First-principles data

In₂Al₃P₂Sb₃ (R3m) | HSEsol | cell volume V (hexagonal axes) 813.7 Å³ | number of formula units Z 3
TlSe-type indium monotelluride | HISS | cell volume V (16 atoms) 527.0 Å³
palladium(II) selenide (PdSe) (P4₂/mbc) | DFT-LDA | cell volume V 913.0 Å³ | number of atoms in the cell 48 | volume per atom 19.02 Å³
thallium tungstate (Tl₂WO₄) (C2/m) | r2SCAN+rVV10 | cell volume V (28 atoms) 530.0 Å³
Hf₂Ru₆B (Fm3̄m) | r²SCAN | cell volume V 511.9 Å³ | number of atoms in the cell 36
Pd₂Tl (Pnma) | r²SCAN | cell volume V (Z = 4) 208.8 Å³
iron disilicide (FeSi₂) (I4/mmm) | r2SCAN+rVV10 | cell volume V (Z = 2) 71.35 Å³
Cs₂BaEuCl₆ (Cmc2₁) | GGA-PBE | cell volume V 1638 Å³ | number of atoms in the cell 40
Ta₃AlC₄ (Pm3̄m) | r²SCAN | cell volume V 86.48 Å³ | number of formula units Z 1
CaZnO₂ (P4̄m2) | MACE-MPA-0+D3(BJ) (machine-learned potential) | cell volume V 52.12 Å³ | number of atoms in the cell 4 | volume per atom 13.03 Å³
ScHf2As (Cmcm) | r²SCAN | cell volume V (16 atoms) 327.7 Å³
Co2RhNi3Cd6 (Immm) | r²SCAN | cell volume V 367.6 Å³ | number of atoms in the cell 24
Y₈WNi₈Bi₇ (F4̄3m) | r²SCAN | cell volume V (Z = 4) 2150 Å³ | volume per atom 22.40 Å³
Y₃InS₆ (R3) | WC | cell volume V (hexagonal axes) 718.2 Å³ | number of formula units Z 3
Lu₃Gd₂Si₃ (P6₃/mcm) | PBE+U | cell volume V (Z = 2) 384.6 Å³ | volume per atom 24.04 Å³
SnSi₃Ge₄ (P4̄3m) | revTPSS | cell volume V 185.5 Å³ | number of formula units Z 1